Computed values

The (0001) surface plane of trigonal Ti<sub>6</sub>Sn<sub>2</sub>O (space group #164) (4.7 Å film) was studied in PBEsol+DMFT, where its Sommerfeld coefficient γ equals 32.022 mJ/(mol K²).
Within PBEsol+DMFT, trigonal W<sub>2</sub>TiSe<sub>4</sub>Te<sub>2</sub> (space group #156) is found to have a Sommerfeld coefficient γ of 10.080 mJ/(mol K²).
trigonal GaB<sub>2</sub>NP<sub>2</sub> (space group #156) was studied in GGA-PBEsol, where its softest optical mode frequency at q = 0 (negative if unstable) equals 141.5 1/cm, its mean linear thermal expansivity at 300 K equals 3.373 ppm/K, its in-plane (⊥ c) coefficient of linear thermal expansion at 300 K equals 3.479 ppm/K, its CTE ∥ c at 300 K equals 3.161 ppm/K, its thermodynamic Grüneisen parameter γ<sub>th</sub> at 300 K equals 0.748 and its molar heat capacity at constant pressure and 300 K equals 95.46 J/(mol K).
Within r2SCAN, quasi-harmonic to first order, at constant pressure, with the electrons' part, if any, rhombohedral B<sub>21</sub>O<sub>24</sub>N<sub>5</sub> (space group #155) (remark: relaxed again to a c axis 10% shorter than its try's) is found to have a constant-pressure heat capacity C<sub>p</sub> at 300 K computed with the r2SCAN functional of 590 J/(mol K).
Within r2SCAN+rVV10, Zr3Te2 (space group I4/mmm) is found to have an energy above hull (E<sub>hull</sub>) of 43 meV atom⁻¹, a crystal binding energy relative to isolated atoms of 5.44 eV atom⁻¹, a density of states at the Fermi energy of 0.37 per eV per atom, a bare electronic specific heat coefficient γ of 4.35 mJ/(mol K²), a crystal density of 6.86 g/cm3 and an energy of formation including the spin-orbit interaction of -0.848 eV atom⁻¹.
Within r²SCAN, defect chalcopyrite HgAl<sub>2</sub>Se<sub>4</sub> is found to have a molar heat capacity at constant volume at 50 K of 61.6 J/(mol K), a molar heat capacity at constant volume at 100 K of 107.1 J/(mol K), a molar heat capacity at constant volume at 200 K of 147.0 J/(mol K), a molar heat capacity at constant volume at 298 K of 160.3 J/(mol K), a molar heat capacity at constant volume at 600 K of 170.8 J/(mol K) and a molar heat capacity at constant volume at 1000 K of 172.9 J/(mol K).
Within r2SCAN+rVV10, NiSiSe3 (space group C2/m) is found to have a molar heat capacity at constant volume at 50 K of 34.5 J/(mol K), a molar heat capacity at constant volume at 100 K of 68.5 J/(mol K), a molar heat capacity at constant volume at 200 K of 100.5 J/(mol K), a molar heat capacity at constant volume at 298 K of 112.0 J/(mol K), a molar heat capacity at constant volume at 600 K of 121.5 J/(mol K) and a molar heat capacity at constant volume at 1000 K of 123.5 J/(mol K).
Within PBEsol+DMFT, monoclinic Ta<sub>2</sub>Cr<sub>2</sub>MoFe (space group #12) is found to have a Sommerfeld coefficient γ of 33.330 mJ/(mol K²).
tetragonal MgZrCoIn (space group #93) was studied in PBEsol+DMFT, where its Sommerfeld coefficient γ equals 5.008 mJ/(mol K²).
infinite-layer SrCuO<sub>2</sub> (-3.6% biaxial strain in the (100) plane) was studied in PBEsol+DMFT, where its Sommerfeld coefficient γ equals 2.956 mJ/(mol K²).
YPd5Ga2 (space group I4/mmm) was studied in r²SCAN, where its energy above hull (E<sub>hull</sub>) equals 10 meV atom⁻¹, its crystal binding energy relative to isolated atoms equals 4.58 eV atom⁻¹, its density of states at the Fermi energy equals 0.24 per eV per atom, its bare electronic specific heat coefficient γ equals 4.48 mJ/(mol K²) and its crystal density equals 9.96 g/cm3.
tetragonal RuZn<sub>3</sub> (space group #139) was studied in r²SCAN, where its vib. entropy (50 K) equals 10.0 J/(mol K), its vib. entropy (100 K) equals 41.6 J/(mol K), its vib. entropy (200 K) equals 96.0 J/(mol K), its vib. entropy (298 K) equals 132.8 J/(mol K), its vib. entropy (600 K) equals 200.4 J/(mol K) and its vib. entropy (1000 K) equals 251.2 J/(mol K).
Within r²SCAN, W2Ni3Si (space group P63/mmc) is found to have an energy above hull (E<sub>hull</sub>) of 7 meV atom⁻¹, a crystal binding energy relative to isolated atoms of 6.06 eV atom⁻¹, a density of states at the Fermi energy of 0.66 per eV per atom, a bare electronic specific heat coefficient γ of 9.30 mJ/(mol K²), a crystal density of 13.17 g/cm3 and an energy of formation including the spin-orbit interaction of -0.292 eV atom⁻¹.
rhombohedral FeTi (space group #166) was studied in r²SCAN, where its mean linear thermal expansivity at 300 K equals 6.513 ppm/K, its thermodynamic Grüneisen parameter γ<sub>th</sub> at 300 K equals 1.379, its molar heat capacity at constant pressure and 300 K equals 44.86 J/(mol K) and its entropy at 298.15 K equals 46.18 J/(mol K). When FeTi (Pm-3m) is measured, the heat capacity is 46.75 J/(mol K) (298 K) and the standard entropy is 52.7 J/(mol K).
cubic HfZrMnFe (space group #216) was studied in r²SCAN, where its energy above hull (E<sub>hull</sub>) equals 140 meV atom⁻¹, its crystal binding energy relative to isolated atoms equals 5.02 eV atom⁻¹, its density of states at the Fermi energy equals 1.05 per eV per atom, its bare electronic specific heat coefficient γ equals 9.92 mJ/(mol K²), its crystal density equals 9.01 g/cm3 and its energy of formation including the spin-orbit interaction equals -0.036 eV atom⁻¹.
Within r²SCAN, triclinic Sr<sub>2</sub>AgOsO<sub>6</sub> (space group #2) is found to have an energy above hull (E<sub>hull</sub>) of 25 meV atom⁻¹, a crystal binding energy relative to isolated atoms of 5.02 eV atom⁻¹, a density of states at the Fermi energy of 0.33 per eV per atom, a bare electronic specific heat coefficient γ of 7.9 mJ/(mol K²), a crystal density of 6.87 g/cm3 and an energy of formation including the spin-orbit interaction of -1.860 eV atom⁻¹.